scheelite-type CaMoO4(112) slab, O-terminated, with O beneath; DFT-r2SCAN; vertical relaxation of surface oxygen (negative towards the centre of the slab): -0.04 Å